DFT results

Sn3SbAs2 (space group Fmm2); r2SCAN+rVV10; cell volume (24 atoms) 630.0 Å³; volume per atom 26.25 Å³
HfZrGe2O8 (space group P422); GGA-PBE; cell volume 125.9 Å³; number of formula units Z 1
CuF2 (space group P42/mnm); LDA (remark: not the ground state); cell volume (6 atoms) 63.74 Å³
Al4NP2As (space group Pmm2); TM; cell volume 141.2 Å³; number of atoms in the cell 8